| Crystal | Space group | Method | Electron–LO-phonon coupling constant α_e | E_b (electron polaron) [meV] | Electron effective mass including polaronic renormalisation [mₑ] | Dimensionless Fröhlich hole–phonon coupling constant | Stabilisation energy of the hole polaron [meV] | Polaron-renormalized hole effective mass [mₑ] |
|---|---|---|---|---|---|---|---|---|
| LaAgOSe | P4/nmm | r²SCAN | 1.17 | 40 | 0.37 | 1.85 | 64 | 1.0 |